{"compound": "orthorhombic tantalum(V) nitride", "method": "r2SCAN with spin–orbit coupling", "Seebeck tensor component Saa at 900 K without doping [uV/K]": -672, "undoped thermopower at 900 K with ∇T along b [uV/K]": 818, "undoped c-axis Seebeck coefficient at 900 K [uV/K]": 395}
{"compound": "ScCo2In", "space_group": "Fm-3m", "method": "r2SCAN", "atomic volume [Å^3/atom]": 15.4}
{"compound": "sodium manganese telluride (Na3Mn2Te4)", "space_group": "No. 15", "method": "r2SCAN+rVV10", "calculated band gap including spin-orbit coupling [eV]": 0.00}
{"compound": "calcium tin sulfide (CaSnS2)", "space_group": "No. 11", "method": "r2SCAN+rVV10", "second-order elastic constant C46 [GPa]": -0.7}
{"compound": "gold rhodium selenide (AuRhSe2)", "space_group": "No. 166", "method": "PET-OMAD-S (machine-learned potential)", "incompressibility [GPa]": 88}
{"compound": "Sr2Rh4InSn3", "space_group": "P-4m2", "method": "r2SCAN", "unscreened free-carrier plasma energy ħω_p [eV]": 3.78, "lowest bare plasma energy over all polarisations [eV]": 3.13, "lowest-energy plasmon [eV]": 12.27, "negative of the ratio of the real to the imaginary part of the permittivity at 633 nm": 0.47, "solar energy absorption of an opaque layer [%]": 38, "visible transmittance T_vis at a film thickness of 10 nm [%]": 34}
{"compound": "Zn8SSe2Te5", "space_group": "No. 25", "method": "LC-ωPBE", "remark": "doubtful: differences from other cells or methods may come from unequal k-meshes, smearings or other settings", "calculated direct gap Eg,dir [eV]": 6.146}
{"compound": "CuAgZn6 intermetallic", "space_group": "No. 123", "method": "r2SCAN", "number of electrons in occupied 3d states per Cu atom": 9.8, "DOS-weighted average of E − EF over occupied Cu 3d states [eV]": -3.80, "number of electrons in occupied 4d states per Ag atom": 9.8, "DOS-weighted average of E − EF over occupied Ag 4d states [eV]": -5.74, "number of electrons in occupied 3d states per Zn atom": 10, "DOS-weighted average of E − EF over occupied Zn 3d states [eV]": -8.15}
{"compound": "HfTe3 (hafnium tritelluride)", "space_group": "No. 11", "method": "r2SCAN+rVV10", "remark": "metallic, and in good metals electrons carry most of the heat", "electronic part of the thermal conductivity (WF law, r2SCAN, 300 K) [W/m·K]": 6.1, "K/μ": 1.79, "longitudinal elastic wave velocity (vl) [km s⁻¹]": 2.74, "shear wave velocity [km s⁻¹]": 1.55, "mean acoustic wave velocity [km s⁻¹]": 1.72, "characteristic Debye temperature Θ [K]": 167, "lower limit of lattice thermal conductivity [W/m·K]": 0.34}
{"compound": "ScCdNi4 intermetallic", "space_group": "No. 216", "system": "-2% uniaxial strain along [001]", "method": "r2SCAN", "atomic volume [Å^3/atom]": 13.1}
{"compound": "strontium calcium bismuth oxide (Sr2CaBiO6)", "space_group": "No. 12", "method": "r2SCAN", "T_MFA [K]": 143, "paramagnetic Curie temperature θp [K]": 143, "energy span of the magnon dispersion [meV]": 241}
{"compound": "Ag2Au3Zn6 intermetallic", "space_group": "No. 65", "method": "r2SCAN", "worst-axis ρ0λ [×10⁻¹⁶ Ω m²]": 12.5}
{"compound": "SrMgAgSn2 intermetallic", "space_group": "No. 119", "method": "r2SCAN", "interband imaginary permittivity ε″ at 3 eV": 12, "interband imaginary permittivity ε″ at 5 eV": 5.9}
{"compound": "Pd2PtAu", "space_group": "P4/mmm", "method": "EAM (force field)", "frequency of the lowest Γ-point optical mode (negative values denote imaginary frequencies) [1/cm]": 63.55}
{"compound": "tetragonal SrS2 (112) grown on tetragonal Bi2O2Se (103)", "method": "r2SCAN+rVV10", "W_sep [J/m²]": 0.81, "shortest nearest-neighbor distance across the interface [Å]": 2.41, "interface dipole Δ [eV]": -0.44}
{"compound": "silver palladium telluride (AgPd2Te6)", "space_group": "No. 12", "method": "r2SCAN+rVV10", "total DOS at the Fermi energy calculated with SOC [per eV per atom]": 0.45}
{"compound": "GeSe2 (germanium diselenide)", "space_group": "No. 137", "method": "an optimally tuned hybrid with spin-orbit coupling", "calculated bandgap energy [eV]": 1.38, "lab value": "GeSe2 (amorphous): optical gap 2.24 eV (298 K, approximate)"}
{"compound": "calcium titanium niobium nitride (CaTi2Nb4N10)", "space_group": "No. 11", "system": "interstitial He atom", "method": "r2SCAN", "remark": "in a cell of 34 atoms", "Eb of one added He atom [eV]": -0.43, "ΔV on adding one He atom [Å^3]": 1.5}
{"compound": "zirconium niobium carbide (ZrNbC2)", "space_group": "No. 166", "system": "interstitial S atom", "method": "r2SCAN", "remark": "with one C atom pushed out of its site, with the framework broken", "Eb of one added S atom [eV]": -3.76}
{"compound": "WPtAu intermetallic", "space_group": "No. 129", "method": "r2SCAN", "shear elastic modulus [GPa]": 56.7, "Young's modulus [GPa]": 157, "negative ratio of transverse to axial strain": 0.38, "density ρ [g/cm3]": 19.7, "B [GPa]": 219, "universal anisotropic index": 1.7}
{"compound": "CaAl2SiO6", "space_group": "No. 9", "system": "N dopant on an O site, site 4a at 0.4 0.09 0.63", "method": "r2SCAN with HSE06 band edges", "remark": "further charges may be stable", "(2+/1+) level relative to the valence band maximum [eV]": 0.91, "(2+/1+) level's depth below the conduction band minimum [eV]": 5.73, "(1+/0) level relative to the valence band maximum [eV]": 1.79, "(1+/0) level's depth below the conduction band minimum [eV]": 4.85, "(0/1−) level relative to the valence band maximum [eV]": 2.21, "(0/1−) level's depth below the conduction band minimum [eV]": 4.44}
{"compound": "Sc5Ni2Ge", "space_group": "I4/mcm", "method": "r2SCAN", "R at λ = 450 nm [%]": 46, "R at λ = 550 nm [%]": 50, "R at λ = 633 nm [%]": 54, "R at λ = 650 nm [%]": 55}
{"compound": "TlSbO2", "space_group": "No. 15", "method": "r2SCAN+rVV10", "gravimetric heat capacity at constant volume (298 K) [J g⁻¹ K⁻¹]": 0.237}
{"compound": "TaBrCl", "space_group": "No. 156", "method": "LDA", "elastic stiffness constant C13 [GPa]": 16.53, "elastic stiffness constant C33 [GPa]": 47.24, "elastic stiffness constant C44 [GPa]": 2.64, "Hill-averaged Poisson ratio": 0.383}
{"compound": "PmCu", "space_group": "Cmcm", "system": "(101) surface", "method": "r2SCAN", "electron work function [eV]": 3.11}
{"compound": "ordered GeSe0.25Te0.75", "space_group": "No. 13", "system": "(110)-oriented surface, 10.4 Å film", "method": "HSE06", "remark": "doubtful: the cells may differ in a second way, such as a distortion that only some of them made, so their differences needn't come from the stated change", "surface IP [eV]": 4.73}
{"compound": "zinc silicate phase III", "system": "+1% biaxial strain in the (010) plane", "method": "r2SCAN", "remark": "without LO-TO splitting", "maximum zone-center phonon frequency (no LO-TO splitting) [1/cm]": 1024}
{"compound": "CaZn2Br6·6H2O", "space_group": "No. 12", "method": "r2SCAN+rVV10", "number of electrons in occupied 3d states per Zn atom": 10, "Zn 3d-band center vs. VBM (occupied states) [eV]": -5.33, "number of electrons in occupied 2p states per O atom": 5.1, "O 2p-band center vs. VBM (occupied states) [eV]": -4.10, "number of electrons in occupied 1s states per H atom": 0.4, "H 1s-band center vs. VBM (occupied states) [eV]": -7.00}
{"compound": "barium yttrium indium oxide (Ba2YInO5)", "space_group": "No. 36", "method": "r2SCAN", "Vzz at the Y nucleus [×10²¹ V/m²]": 8.56, "quadrupole asymmetry parameter for yttrium": 0.61, "Vzz at the In nucleus [×10²¹ V/m²]": 6.52, "quadrupole asymmetry parameter for indium": 0.76, "modulus of the indium nuclear quadrupole coupling e²Qq/h [MHz]": 122, "frequency of the uppermost In NQR line [MHz]": 19.3}
{"compound": "lanthanum copper silicide (LaCu9Si4)", "space_group": "No. 140", "method": "r2SCAN", "La-5d N(EF) per eV per La atom": 0.47, "La-4f N(EF) per eV per La atom": 0.059, "Cu-3d N(EF) per eV per Cu atom": 0.072, "Si-3p N(EF) per eV per Si atom": 0.25}
{"compound": "P-3m1 Ag2BaS2(0001) on Pm-3m SrTiO3(110)", "method": "r2SCAN+rVV10 with HSE06 band edges", "VBM of Ag2BaS2 relative to SrTiO3 [eV]": 1.71, "CBM of Ag2BaS2 relative to SrTiO3 [eV]": 0.365}
{"compound": "glassy zinc gallium indium oxide (Zn0.71Ga0.15In0.14O1.145)", "method": "r2SCAN+rVV10", "remark": "a learned potential made the glass", "average Ga Born effective charge Z* [e]": 2.82, "average In Born effective charge Z* [e]": 3.13, "average O Born effective charge Z* [e]": -2.05, "average Zn Born effective charge Z* [e]": 2.09}